{"compound": "YbPd₂Ge₂", "space_group": "I4/mmm", "method": "r2SCAN meta-GGA", "states at Fermi level with spin-orbit coupling [per eV per atom]": 1.36}
{"compound": "IrPdSb", "space_group": "P4/nmm", "method": "r2SCAN meta-GGA", "states at Fermi level with spin-orbit coupling [per eV per atom]": 0.20}
{"compound": "Cu₄ZnSn", "space_group": "F4̄3m", "method": "r2SCAN meta-GGA", "states at Fermi level with spin-orbit coupling [per eV per atom]": 0.20}
{"compound": "La₇Ir₅", "space_group": "C2/m", "method": "r2SCAN meta-GGA", "states at Fermi level with spin-orbit coupling [per eV per atom]": 0.60, "cohesive energy with spin-orbit coupling [eV/atom]": 5.61}
{"compound": "Np₃Se₄", "space_group": "I4̄3d", "method": "r2SCAN meta-GGA", "states at Fermi level with spin-orbit coupling [per eV per atom]": 0.45}
{"compound": "HfMnRuAl", "space_group": "F4̄3m", "method": "r2SCAN meta-GGA", "states at Fermi level with spin-orbit coupling [per eV per atom]": 0.56, "cohesive energy with spin-orbit coupling [eV/atom]": 5.27}
{"compound": "AcRh₂Si", "space_group": "Cmcm", "method": "r2SCAN meta-GGA", "states at Fermi level with spin-orbit coupling [per eV per atom]": 0.42}
{"compound": "YTiSb", "space_group": "P4/nmm", "method": "r2SCAN meta-GGA", "states at Fermi level with spin-orbit coupling [per eV per atom]": 0.62}
{"compound": "Mg3PdAu", "space_group": "Cmcm", "method": "r2SCAN meta-GGA", "states at Fermi level with spin-orbit coupling [per eV per atom]": 0.28}
{"compound": "Ca₃Ni₂Pt₇", "space_group": "R3̄m", "method": "r2SCAN meta-GGA", "states at Fermi level with spin-orbit coupling [per eV per atom]": 0.48, "cohesive energy with spin-orbit coupling [eV/atom]": 5.04}
{"compound": "Sc₄NiPt₅", "space_group": "C2/m", "method": "r2SCAN meta-GGA", "states at Fermi level with spin-orbit coupling [per eV per atom]": 0.60, "cohesive energy with spin-orbit coupling [eV/atom]": 5.75}
{"compound": "Sc₂Hf₆Zr", "space_group": "C2/m", "method": "r2SCAN meta-GGA", "states at Fermi level with spin-orbit coupling [per eV per atom]": 0.83, "cohesive energy with spin-orbit coupling [eV/atom]": 5.50}
{"compound": "CaIr₂", "space_group": "P6₃/mmc", "method": "r2SCAN meta-GGA", "states at Fermi level with spin-orbit coupling [per eV per atom]": 0.78, "cohesive energy with spin-orbit coupling [eV/atom]": 5.50}
{"compound": "Ca₂LaNi₃Pt₆", "space_group": "R3̄m", "method": "r2SCAN meta-GGA", "states at Fermi level with spin-orbit coupling [per eV per atom]": 0.62, "cohesive energy with spin-orbit coupling [eV/atom]": 5.15}
{"compound": "Ir₂Al₅", "space_group": "P6₃/mmc", "method": "r2SCAN meta-GGA", "states at Fermi level with spin-orbit coupling [per eV per atom]": 0.09, "cohesive energy with spin-orbit coupling [eV/atom]": 5.19}
{"compound": "LaRh₃Sb", "space_group": "Imma", "method": "r2SCAN meta-GGA", "states at Fermi level with spin-orbit coupling [per eV per atom]": 0.46}
{"compound": "Ni₂Cu₂AuZn₂", "space_group": "C2/m", "method": "r2SCAN meta-GGA", "states at Fermi level with spin-orbit coupling [per eV per atom]": 0.47}
{"compound": "Pd5AuAl6", "space_group": "Cmmm", "method": "r2SCAN meta-GGA", "states at Fermi level with spin-orbit coupling [per eV per atom]": 0.27}
{"compound": "PdAuGa2", "space_group": "C2/m", "method": "r2SCAN meta-GGA", "states at Fermi level with spin-orbit coupling [per eV per atom]": 0.37}
{"compound": "MgRh₂IrB", "space_group": "P4/mmm", "method": "r2SCAN meta-GGA", "states at Fermi level with spin-orbit coupling [per eV per atom]": 0.49, "cohesive energy with spin-orbit coupling [eV/atom]": 5.34}
{"compound": "Pd₉BiSb₂", "space_group": "P4/mmm", "method": "r2SCAN meta-GGA", "states at Fermi level with spin-orbit coupling [per eV per atom]": 0.81}
{"compound": "Mg8Pt2Ge", "space_group": "Immm", "method": "r2SCAN meta-GGA", "states at Fermi level with spin-orbit coupling [per eV per atom]": 0.36}
{"compound": "ZrTa₂C₃", "space_group": "Immm", "method": "r2SCAN meta-GGA", "states at Fermi level with spin-orbit coupling [per eV per atom]": 0.28, "cohesive energy with spin-orbit coupling [eV/atom]": 8.05}
{"compound": "CaZrIr", "space_group": "P4/nmm", "method": "r2SCAN meta-GGA", "states at Fermi level with spin-orbit coupling [per eV per atom]": 1.20, "cohesive energy with spin-orbit coupling [eV/atom]": 5.31}